the Boltzmann equation for a metal (on r2SCAN's electron-phonon coupling, with PBEsol's spin-orbit correction) predicts that BiIn4Se3 (I4/mmm, tetragonal) has an electron MFP at 300 K (r²SCAN, incl. SOC correction if any) of 3.7 nm, a r2SCAN electron-phonon resistivity at 300 K, SOC-corrected where applicable of 49.19 micro-ohm cm, an electrical resistivity of a square nanowire 8 nm wide at 300 K (r2SCAN, with any SOC correction) of 64.6 micro-ohm cm, a Drude relaxation time at 300 K (r2SCAN, with any spin-orbit correction) of 4.0 fs, an electrical resistivity anisotropy ratio (max/min) of 1.15 and a lowest principal resistivity ρ_min at 300 K (phonon scattering only) of 47.00 micro-ohm cm.